compound	space group	functional	refractive index n_a at 589 nm	n_b(589 nm)	refractive index n_c at 589 nm
Ag2RaS4Sn	I222	r2SCAN+rVV10 shifted to the HSE06 gap	2.63	2.63	2.48